HfGe$_2$SSe$_5$ (space group Cm, monoclinic) by HSE06+D3 → mean distance d$_{avg}$ of the 6 nearest atoms from the Hf site 2.654 Å
downeyite (selenious anhydride) by r²SCAN+rVV10 → formation energy from the elements -0.75 eV atom⁻¹; vs expt.: formation enthalpy = -225.4 kJ/mol (tetragonal, 298.15 K)
AgPdF$_5$ (space group Immm, orthorhombic) by r²SCAN → ⟨μ$_{spin}$(Ag)⟩ including induced moments 0.35 μ_B
Zr2RuPtBi2 (space group I-42d) by GW (G0W0 from r²SCAN) → theoretical band gap 0.96 eV